Computed values

Task: estimate the r2SCAN meta-GGA result for a dilute Mo solute in L10 MnIr (P4/mmm) (remark: it replaces Mn; with a chemical potential of -0.91 eV for the replaced atom).
Answer: enthalpy of dissolution of the solute from its elemental form -0.19 eV

Q: What does r2SCAN meta-GGA give for the dilute limit of Al doping in La2BiO2 (I4/mmm, No. 139) (remark: it replaces La; with a chemical potential of -3.55 eV for the replaced atom)?
A: The enthalpy of dissolution of the solute from its elemental form is -0.68 eV.

Q: What does r2SCAN meta-GGA give for a dilute Co solute in alpha-Zr (P63/mmc) (remark: it replaces Zr)?
A: The enthalpy of dissolution of the solute from its elemental form is 1.12 eV, the solution energy at the solubility limit is 1.76 eV, the volume change of the host lattice is -13.5 Å³ per solute atom and the μ_solute is 2.0 Bohr magnetons.

Q: What does r2SCAN meta-GGA give for the dilute limit of As doping in CrNiSi (Pnma, No. 62) (remark: it replaces Si; with a chemical potential of -0.9 eV for the replaced atom)?
A: The enthalpy of dissolution of the solute from its elemental form is -0.57 eV.

Task: estimate the r2SCAN meta-GGA result for the dilute limit of Mn doping in face-centered cubic palladium (remark: it replaces Pd).
Answer: enthalpy of dissolution of the solute from its elemental form -1.60 eV, solution energy at the solubility limit -0.01 eV, volume change of the host lattice -0.5 Å³ per solute atom and μ_solute 4.2 Bohr magnetons

Task: estimate the r2SCAN meta-GGA result for the dilute limit of As doping in C11b molybdenum disilicide (remark: it replaces Si; with a chemical potential of -0.55 eV for the replaced atom).
Answer: enthalpy of dissolution of the solute from its elemental form 0.45 eV

Task: estimate the r2SCAN meta-GGA result for the dilute limit of Ir doping in Heusler Rh2CuSn (Fm-3m, No. 225) (remark: it replaces Rh; with a chemical potential of -0.49 eV for the replaced atom).
Answer: enthalpy of dissolution of the solute from its elemental form 0.15 eV

Q: What does r2SCAN meta-GGA give for the dilute limit of Sb doping in Ti4Ge3Si (P21/m, No. 11) (remark: it replaces Ge; with a chemical potential of 0.0 eV for the replaced atom)?
A: The enthalpy of dissolution of the solute from its elemental form is 1.21 eV.

Task: estimate the r2SCAN meta-GGA result for a dilute Co solute in NbN (Fm-3m) (remark: it replaces Nb; with a chemical potential of -0.69 eV for the replaced atom).
Answer: enthalpy of dissolution of the solute from its elemental form 1.13 eV

Q: What does r2SCAN meta-GGA give for the dilute limit of Pd doping in Sc3Mg2In (P-3m1, No. 164) (remark: it replaces In; with a chemical potential of -1.24 eV for the replaced atom)?
A: The enthalpy of dissolution of the solute from its elemental form is -1.52 eV.

Q: What does r2SCAN meta-GGA give for a dilute Mn solute in Ni2HfSb (P63/mmc) (remark: it replaces Hf; with a chemical potential of -1.78 eV for the replaced atom)?
A: The enthalpy of dissolution of the solute from its elemental form is 0.10 eV.

Task: estimate the r2SCAN meta-GGA result for the dilute limit of Cu doping in Pt5InP (P4/mmm, No. 123) (remark: it replaces In; with a chemical potential of -2.02 eV for the replaced atom).
Answer: enthalpy of dissolution of the solute from its elemental form -0.63 eV

Task: estimate the r2SCAN meta-GGA result for a dilute Cu solute in B20 MnSi (P213) (remark: it replaces Mn; with a chemical potential of -0.6 eV for the replaced atom).
Answer: enthalpy of dissolution of the solute from its elemental form 0.55 eV

Q: What does r2SCAN meta-GGA give for a dilute Cu solute in fcc Ir (Fm-3m) (remark: it replaces Ir)?
A: The enthalpy of dissolution of the solute from its elemental form is 0.44 eV, the solution energy at the solubility limit is 0.44 eV, the volume change of the host lattice is -1.8 Å³ per solute atom and the E_bind of the solute with its most strongly bound neighboring vacancy is -0.14 eV.

Q: What does r2SCAN meta-GGA give for the dilute limit of Si doping in B2 PdIn (remark: it replaces In; with a chemical potential of -0.49 eV for the replaced atom)?
A: The enthalpy of dissolution of the solute from its elemental form is 0.16 eV.

Q: What does r2SCAN meta-GGA give for the dilute limit of Sr doping in Heusler Co2MnSi (remark: it replaces Mn; with a chemical potential of -1.0 eV for the replaced atom)?
A: The enthalpy of dissolution of the solute from its elemental form is 4.59 eV.

Q: What does r2SCAN meta-GGA give for the dilute limit of Ga doping in TiW7 (P4/mmm, No. 123) (remark: it replaces W; with a chemical potential of -0.03 eV for the replaced atom)?
A: The enthalpy of dissolution of the solute from its elemental form is 0.76 eV.

Task: estimate the r²SCAN+rVV10 result for the dilute limit of Si doping in Sb8Te9 (R-3m, No. 166) (remark: it replaces Sb; with a chemical potential of -0.02 eV for the replaced atom).
Answer: enthalpy of dissolution of the solute from its elemental form 0.61 eV

Q: What does r2SCAN meta-GGA give for the dilute limit of P doping in Mo2C (dimolybdenum carbide) (Pbcn, No. 60) (remark: it replaces C; with a chemical potential of -0.4 eV for the replaced atom)?
A: The enthalpy of dissolution of the solute from its elemental form is 1.11 eV.

Q: What does r2SCAN meta-GGA give for a dilute F substitutional on B in Co2B (dicobalt boride) (I4/mcm, No. 140) (remark: with a chemical potential of -0.57 eV for the replaced atom)?
A: The enthalpy of dissolution of the solute from its elemental form is 1.67 eV.

Task: estimate the r2SCAN meta-GGA result for a dilute B solute on Si's site in Pt3Si (Pnma) (remark: with a chemical potential of -2.41 eV for the replaced atom).
Answer: enthalpy of dissolution of the solute from its elemental form -0.96 eV